Within DFT-r2SCAN, CaMgAl (Pmmn) is found to have an energy above the hull (EAH) of 70 meV per atom, a cohesive energy of the solid of 2.64 eV atom⁻¹, an electronic DOS g(E<sub>F</sub>) of 0.40 per eV per atom, a bare electronic specific heat coefficient γ of 2.82 mJ/(mol K²) and a density of 1.93 g/cm^3.

Cu3 Se2 Ta1 Te2 (Cmm2) was studied in DFT-PBEsol, where its minimum optical phonon frequency ω<sub>min</sub> at the Γ point (imaginary modes negative) equals 64.46 cm⁻¹, its mean linear expansion coefficient α at 300 K equals 11.90 ppm/K, its Grüneisen coefficient at a temperature of 300 K equals 0.811, its Cp (300 K) equals 192.16 J/(mol K) and its entropy at 298.15 K equals 303.92 J/(mol K).

Within DFT-r2SCAN, C5 N3 Ti16 (Cm) is found to have an energy above the hull (EAH) of 34 meV per atom, a cohesive energy of the solid of 6.29 eV atom⁻¹, an electronic DOS g(E<sub>F</sub>) of 0.63 per eV per atom, a bare electronic specific heat coefficient γ of 35.8 mJ/(mol K²) and a density of 4.67 g/cm^3.

SrMn5P3 (Cmcm) was studied in DFT-r2SCAN, where its energy above the hull (EAH) equals 66 meV per atom, its cohesive energy of the solid equals 3.79 eV atom⁻¹, its electronic DOS g(E<sub>F</sub>) equals 0.35 per eV per atom, its bare electronic specific heat coefficient γ equals 7.56 mJ/(mol K²) and its density equals 5.24 g/cm^3.

Within DFT-r2SCAN, NbMo3B4 (Amm2) is found to have an energy above the hull (EAH) of 7 meV per atom, a cohesive energy of the solid of 6.61 eV atom⁻¹, an electronic DOS g(E<sub>F</sub>) of 0.38 per eV per atom, a bare electronic specific heat coefficient γ of 7.20 mJ/(mol K²) and a density of 8.34 g/cm^3.

Within PBEsol+DMFT, gamma-TiAl (P4/mmm) is found to have a γ of 5.856 mJ/(mol K²).

Within DFT-r2SCAN, pyrite-type ruthenium dioxide (RuO2) is found to have a molar heat capacity at constant volume at 50 K of 2.7 J/(mol K), a molar heat capacity at constant volume at 100 K of 13.5 J/(mol K), a molar heat capacity at constant volume at 200 K of 37.5 J/(mol K), a molar heat capacity at constant volume at 298 K of 52.5 J/(mol K), a molar heat capacity at constant volume at 600 K of 68.1 J/(mol K) and a molar heat capacity at constant volume at 1000 K of 72.3 J/(mol K). In the lab, RuO2 (P42/mnm) shows a heat capacity of 56.5 J/(mol K) (298 K).

Within DFT-r2SCAN, Au<sub>8</sub>Al<sub>3</sub>(s) is found to have a volume change on formation from the elements of -1.98 %, a formation energy of -288.6 kJ/mol, an energy relative to competing phases of -2.1 kJ/mol, an elastic modulus (E) of 98.100 GPa, a B of 143.0 GPa and a rigidity modulus of 35.4 GPa.